With r²SCAN, we obtain for CaScSi2 [Amm2] a theoretical band gap of 0.00 eV.

With r2SCAN+D3(BJ), we obtain for Zr₂TiTaS₈ [P3̄m1, #164] a theoretical band gap of 0.00 eV.

With HSE, we obtain for Rh5Ni [P4/mmm] (-1% uniaxial strain along [001]) a theoretical band gap of 0.00 eV.

Calculations on PbScO(AsO4) [C2/c] with HSE yield a theoretical band gap of 4.58 eV.

Calculations on TiNbAl [P63/mmc] with HISS yield a theoretical band gap of 0.00 eV.

Calculations on YRu₂Cd₃ [P6/mmm, #191] (pressurized to 10 GPa) with HISS yield a theoretical band gap of 0.00 eV.

With HSE, we obtain for Ca₂CuN₂ [I4/mmm, #139] a theoretical band gap of 0.00 eV.

With HSE, we obtain for BaAu₂Zn₂ [I4/mmm, #139] a theoretical band gap of 0.00 eV.